Calculated properties

With r²SCAN with HSE06 band edges, we obtain for a strontium vacancy defect (Vac_Sr) in SrO3 (#41) (in equilibrium with the competing phases the host would decompose into) (remark: further charges may be stable) a formation energy for EF in the middle of the band gap of 0.32 eV.

With DFT (r2SCAN), we obtain for NaAg8Al4(101) surface (#139) a surface energy γ of 0.97 J m⁻².